Simulation summary

Within DFT (r2SCAN), PdH [Pbam, no. 55] is found to have a logarithmic moment ω<sub>log</sub> of the Eliashberg spectral function at the r2SCAN level of 30.7 meV, a r2SCAN London penetration depth λ<sub>L</sub> in the clean limit of 48 nm, a clean-limit coherence length (r2SCAN) of 5522 nm and a r2SCAN-calculated λ × mean-squared phonon energy of 1935 meV².

Within DFT (r2SCAN), BaSmAl4 [F-43m] is found to have a logarithmic moment ω<sub>log</sub> of the Eliashberg spectral function at the r2SCAN level of 14.5 meV, a r2SCAN London penetration depth λ<sub>L</sub> in the clean limit of 59 nm, a clean-limit coherence length (r2SCAN) of 485 nm, a relative width of the superconducting gap distribution on the Fermi surface (r2SCAN functional) of 28 % and a r2SCAN-calculated λ × mean-squared phonon energy of 177 meV².

Pd<sub>2</sub>SrGe [R-3m, no. 166] was studied in DFT (r2SCAN), where its logarithmic moment ω<sub>log</sub> of the Eliashberg spectral function at the r2SCAN level equals 9.7 meV, its r2SCAN London penetration depth λ<sub>L</sub> in the clean limit equals 39 nm, its clean-limit coherence length (r2SCAN) equals 720 nm, its relative width of the superconducting gap distribution on the Fermi surface (r2SCAN functional) equals 53 % and its r2SCAN-calculated λ × mean-squared phonon energy equals 77 meV².